Calculations on La₃Y₅Mg₄Te₄Se₁₂ (Pm, No. 6) with HSE yield a net magnetic moment per formula unit of 0.00 μB.
With GGA-PBEsol, we obtain for Y₂Mn₃CoSi₄ (P-4m2, No. 115) (remark: another spin order may be lower) a net magnetic moment per formula unit of 4.85 μB.
Calculations on Th₂RuAl₃ (P6₃/mmc, No. 194) with r²SCAN yield a net magnetic moment per formula unit of 0.00 μB.
Calculations on RbMoPO5Cl (P4/nmm) with SOGGA (remark: other calculations of this phase find no net moment) yield a net magnetic moment per formula unit of 1.00 μB.
Calculations on FeTi₂Ga₂ (P4/mbm, No. 127) with MS-PBEl (remark: another spin order may be lower) yield a net magnetic moment per formula unit of 1.04 μB.
Calculations on Ba₅SrTa₃₆O₉₆ (C2, No. 5) with r²SCAN yield a net magnetic moment per formula unit of 0.00 μB.
Calculations on TiFePd2 (I4/mmm) with r²SCAN (remark: doubtful; another spin order may be lower) yield a net magnetic moment per formula unit of 2.48 μB.
With r2SCAN+rVV10, we obtain for B3 BeS a net magnetic moment per formula unit of 0.00 μB.
With BLYP, we obtain for NiCu (Pm-3m) (remark: doubtful) a net magnetic moment per formula unit of 0.17 μB.
With PBEsol+SOC, we obtain for CeAg2In (Fm-3m) (remark: other calculations of this phase find no net moment) a net magnetic moment per formula unit of 0.55 μB.
Calculations on ZrPtGa (P-62c, No. 190) with GGA-PBE yield a net magnetic moment per formula unit of 0.00 μB.
Calculations on Co₄H (P-3m1, No. 164) with r²SCAN yield a net magnetic moment per formula unit of 6.84 μB.